Calculated properties

Within HSE, NaNbN₂ (R-3m, No. 166) is found to have a calculated least direct gap of 2.23 eV.

Within r²SCAN, antifluorite Rb2O (Fm-3m) is found to have a density of 4.04 g/cm³, an energy above competing phases of -129 meV/atom and a cohesive energy of 2.50 eV/atom. Experimentally, it has a density of 4 g/cm³ (cubic, 298 K) and a cohesive energy of 743 kJ/mol (atomization energy of the solid).

Within optB86b-vdW, Cu₂MoSe₄ (I-42m, No. 121) is found to have a volume of 23 Å³/atom.

Within r²SCAN, Ta₃Al₅ (P4/mmm, No. 123) is found to have a volume of 16 Å³/atom.

ZnO (F-43m) (at 15 GPa) was studied in GGA-PBEsol, where its hole mass (harmonic mean over directions) equals 0.401 m_e, its shear modulus (Hill average) equals 24.13 GPa, its Young's modulus (Hill average) equals 69.72 GPa, its elastic constant C11 equals 223.3 GPa and its elastic constant C12 equals 205.0 GPa. Experiment gives ZnO (P63mc) at ambient pressure a shear modulus of 47 GPa and a Young's modulus of 124 GPa (298 K). Experiment gives ZnO (wurtzite, P63mc) at ambient pressure a hole mass of 0.59 m_e (single value).

Li₂CoGe (F-43m, No. 216) (spin-paired calculation) was studied in r²SCAN, where its density equals 5.11 g/cm³, its cohesive energy equals 3.07 eV/atom and its states at Fermi level equals 0.60 per eV per atom.

Sr₁₀As₉ (R-3m, No. 166) was studied in r2SCAN+rVV10, where its energy of formation equals -1.2 eV/atom.

Bi₂O₃ (C2/m, No. 12) was studied in r2SCAN+rVV10, where its net moment equals 0.0 μB/atom.